DFT results

- Ag1 Cu1 In4 Sb2 Se4 (#21): GGA-PBEsol cell volume V 684.3 Å³, number of atoms in the cell 24
- Ag1 C6 F5 (#63): rev-vdW-DF2 cell volume V (Z = 4) 620.9 Å³, volume per atom 12.94 Å³
- Y2ZnIn (Amm2): GGA-PBEsol cell volume V (Z = 2) 196.5 Å³
- Ge1 N1 V2 (#194): rev-vdW-DF2 cell volume V (Z = 2) 92.84 Å³